1. Cu2HgSiTe2S2 in Fmm2: DFT-HSE06 energy relative to the composition-weighted average of Cu2HgSiTe4 and Cu2HgSiS4 in their I-42m forms 44.29 meV/atom